DFT results

Within PBEsol, Cu2IrHg [No. 123] is found to have a density of electronic states g(E) within roughly 0.2 eV on either side of the Fermi level of 0.560 states/eV per atom, a Fermi-surface average of vF of 4.474 10⁵ m/s, a Voigt–Reuss–Hill shear modulus of 63.79 GPa, a modulus of elasticity (Hill average) of 172.1 GPa, an elastic modulus C11 of 255.8 GPa and an elastic modulus C12 of 167.5 GPa.
C14 FeBe2 [P63/mmc] was studied in r²SCAN, where its density equals 4.74 g/cm3, its signed distance to the hull of all other phases (positive above) equals -88 meV per atom, its atomization energy per atom equals 4.32 eV/atom and its electronic DOS g(EF) equals 0.27 per eV per atom. As measured, it has a density of 4.632 g/cm³ (X-ray density).
Within BLYP, Ni2VGa [Fm-3m] is found to have a Ni spin moment of 0.00 Bohr magnetons and a V spin moment of 0.00 Bohr magnetons.
TiNi12Ge3 [No. 123] was studied in r²SCAN, where its L* value equals 84, its a* value equals 2, its b* equals 5 and its chroma in the CIE L*a*b* colour space equals 6.